Calculations on La2Y4O9 (C2/m) with r2SCAN yield a total spin moment of 0.00 μB per formula unit.
Calculations on LiCa7Sn4Se16 (C2/m) with r2SCAN yield a magnetic moment of 0.00 μB per formula unit.